{"formula": "Ag1 Be1 Ga1 Te3", "sg": "Cc", "xc": "diffusion Monte Carlo on cohesion (with LDA's fixed nodes)", "DMC atomization energy per atom [eV per atom]": 3.02}